cubic ScAl$_3$ (100) on top of monoclinic Cu$_2$SiSe$_3$ (010); r²SCAN+rVV10; shortest distance across 2.37 Å; interface dipole -1.14 eV
orthorhombic CuTe (001) on top of orthorhombic InGaN$_2$ (010) [wurtzite (10-10)]; r²SCAN+rVV10; shortest distance across 2.74 Å; interface dipole 0.00 eV
cubic BaF$_2$ (110) on top of orthorhombic LaYO$_3$ (001); r²SCAN+rVV10; shortest distance across 2.31 Å
P4/mmm TiAlN2(001) [rock salt (100)] on Pnnm OsP2(101); r²SCAN+rVV10; shortest distance across 2.56 Å; interface dipole -3.43 eV
P63/mmc C(0001) on Fm-3m SnF3(100); r²SCAN+rVV10; shortest distance across 2.80 Å; interface dipole -0.350 eV
P42/mnm IrO2(100) on R3c BiFeO3(11-20); r²SCAN+rVV10; shortest distance across 1.93 Å
cubic SrPd$_2$ (110) on top of cubic CeO$_2$ (110); r²SCAN+rVV10; shortest distance across 2.23 Å; interface dipole 0.21 eV
R-3m PtCoO2(11-20) on I-42m Zr3GeO8(101); r²SCAN+rVV10; shortest distance across 1.86 Å; interface dipole 0.401 eV
Pm-3m SrMg(111) on Pnma Ca2GeO4(010); r²SCAN+rVV10; shortest distance across 2.00 Å; interface dipole 1.60 eV
body-centered tetragonal In (001) on top of 4H SiC (11$\bar{2}$0); r²SCAN+rVV10; shortest distance across 2.24 Å; interface dipole -0.91 eV
Pm-3m ZrIr3(100) on P42/mnm MgF2(110); r²SCAN+rVV10; shortest distance across 2.15 Å; interface dipole 0.15 eV
Fm-3m Co(110) on P-62m SrAs(10-10); r²SCAN+rVV10; shortest distance across 2.40 Å; interface dipole 1.94 eV
P42/mnm RuO2(100) on P63/mmc MnBi(10-10); r²SCAN+rVV10; shortest distance across 1.94 Å
Fm-3m HfN(100) on P63/mmc BN(0001); r²SCAN+rVV10; shortest distance across 2.82 Å; interface dipole 0.480 eV
α-Pt$_2$Si (100) on top of hexagonal SrAs (10$\bar{1}$0); r²SCAN+rVV10; shortest distance across 2.46 Å; interface dipole 2.61 eV
P-43m Cu3TaSe4(100) on I4/mmm SrO2(001); r²SCAN+rVV10; shortest distance across 1.91 Å